Within PET-OMAD-S (machine-learned potential), C2 Ga1 Nb1 (P6_3mc, No. 186) is found to have a unit cell volume (Z = 2) of 106.7 Å³.

Cd1 Hg1 Te2 (Pmm2, No. 25) was studied in MACE-MPA-0 (machine-learned potential), where its volume of the conventional unit cell equals 443.0 Å³, its number of formula units Z equals 3 and its volume per atom equals 36.92 Å³.

Cs2ThBrCl5 (I4mm) was studied in r2SCAN+rVV10, where its unit cell volume (Z = 2) equals 615.1 Å³ and its volume per atom equals 34.17 Å³.

Within r²SCAN, Ge1 Hf2 O8 Si1 (Cmm2, No. 35) is found to have a cell volume (24 atoms) of 249.9 Å³.

Within r2SCAN+rVV10, PtO(NO3)2 (P21) is found to have a volume of the unit cell of 240.0 Å³ and a number of formula units Z of 2.

Within r2SCAN+rVV10, In1 Ir1 Sn1 (F-43m, No. 216) is found to have a unit cell volume (12 atoms) of 253.2 Å³ and a volume per atom of 21.10 Å³.

Within r2SCAN+rVV10, Ga1 S3 Zr1 (P-3m1, No. 164) is found to have a unit cell volume (Z = 4) of 447.2 Å³.

Er1 K1 S2 (P6_3/mmc, No. 194) was studied in PBEsol, where its unit cell volume equals 198.1 Å³ and its number of formula units Z equals 2.

As1 Cu1 Si1 Te1 (R3m, No. 160) was studied in TM, where its unit-cell volume (hexagonal axes) equals 274.4 Å³ and its number of atoms in the cell equals 12.

Within r²SCAN, BaHgSi (P63/mmc) is found to have a volume of the unit cell of 178.2 Å³ and a number of formula units Z of 2.

Mg1 O5 Ti2 (Pmmn, No. 59) was studied in AM05, where its volume of the conventional unit cell (Z = 2) equals 193.3 Å³.

Within r²SCAN, Hf4 Ir3 Pd1 (Pm, No. 6) is found to have a volume of the conventional unit cell of 144.6 Å³, a number of formula units Z of 1 and a volume per atom of 18.08 Å³.